Calculated properties

Within r2SCAN+U, Ca2MnNbO6 (P21/m, no. 11) is found to have a largest local spin moment inside an integration sphere of 3.38 μB and a stabilization energy of the best altermagnetic state over the best competing magnetic state of -17 meV per magnetic atom.